DFT results

Q: What does r²SCAN+rVV10 give for Ba$_{4}$Fe$_{2}$I$_{5}$S$_{4}$ in I4/m (absolute temperature 600 K)?
A: The median mean free path of heat-carrying phonons is 3.9 nm, the thermal-conductivity-weighted median phonon group velocity is 1.7 km s⁻¹ and the median τ of heat-carrying phonons is 3.0 ps.

Task: estimate the r2SCAN meta-GGA result for AlO$_{6}$Y$_{3}$ in Cmc2$_{1}$ (absolute temperature 600 K).
Answer: median mean free path of heat-carrying phonons 18 nm, thermal-conductivity-weighted median phonon group velocity 3.5 km s⁻¹ and median τ of heat-carrying phonons 3.8 ps